DFT results

Q: What does r2SCAN give for Al2 Fe1 Pt9 (space group P4/mmm, No. 123)?
A: The magnetization M is 0.00 Bohr magnetons per atom.

Q: What does r2SCAN give for Ba1 Li1 S3 Sb1 (space group Pbam, No. 55)?
A: The magnetization M is 0.00 Bohr magnetons per atom.